[a study of an altermagnet's splitting in HSE06 (with r2SCAN+U's k-mesh correction)] MnFeF6 (C2/c, no. 15) (remark: from a coarse k-mesh): mean altermagnetic splitting in HSE06 = 0.073 eV
[a study of an altermagnet's splitting in HSE06 (with r2SCAN+U's k-mesh correction)] LiV2O2F2 (I41md, no. 109) (remark: from a coarse k-mesh): mean altermagnetic splitting in HSE06 = 0.021 eV
[a study of an altermagnet's splitting in HSE06 (with r2SCAN+U's k-mesh correction)] Mo2O5 (C2/c) (remark: from a coarse k-mesh): mean altermagnetic splitting in HSE06 = 0.291 eV
[a study of an altermagnet's splitting in HSE06 (with r2SCAN+rVV10's k-mesh correction)] NH4CrI3 (Cc, no. 9) (remark: from a coarse k-mesh): mean altermagnetic splitting in HSE06 = 0.046 eV